{"compound": "magnesium gallium aluminum oxide (MgGaAlO4)", "space_group": "P4_122", "method": "r²SCAN", "energy above hull [meV/atom]": 0.0, "cohesive energy [eV/atom]": 5.63, "density [g/cm³]": 4.55}
{"compound": "CeMn2SnO6", "space_group": "R3", "method": "r2SCAN+U", "energy above hull [meV/atom]": 78, "density [g/cm³]": 6.01}